Q: What does r2SCAN+rVV10 give for LiTlThS$_{3}$ (Cmcm)?
A: The EFG V$_{zz}$ (Li) is -0.081 ×10²¹ V/m², the lithium electric field gradient (EFG) asymmetry parameter is 0.53, the Li NQCC (absolute value) is 0.079 MHz, the max. NQR freq. (Li) is 0.041 MHz, the EFG V$_{zz}$ (Tl) is 3.85 ×10²¹ V/m² and the thallium electric field gradient (EFG) asymmetry parameter is 0.35.

Q: What does r²SCAN give for Co₉MnWV (R3m)?
A: The EFG V$_{zz}$ (Mn) is -0.56 ×10²¹ V/m², the manganese electric field gradient (EFG) asymmetry parameter is 0.00, the Mn NQCC (absolute value) is 4.48 MHz and the max. NQR freq. (Mn) is 1.34 MHz.

Task: estimate the r²SCAN result for BaCuZnP$_{2}$ (C2/m).
Answer: EFG V$_{zz}$ (Ba) 10.4 ×10²¹ V/m², barium electric field gradient (EFG) asymmetry parameter 0.55, Ba NQCC (absolute value) 59.2 MHz, max. NQR freq. (Ba) 31.1 MHz, EFG V$_{zz}$ (Cu) 2.74 ×10²¹ V/m² and copper electric field gradient (EFG) asymmetry parameter 0.12

Task: estimate the r²SCAN result for Co$_{2}$IrGa$_{3}$ (P4/mmm).
Answer: EFG V$_{zz}$ (Co) -1.84 ×10²¹ V/m², cobalt electric field gradient (EFG) asymmetry parameter 0.00, Co NQCC (absolute value) 18.7 MHz and max. NQR freq. (Co) 4.01 MHz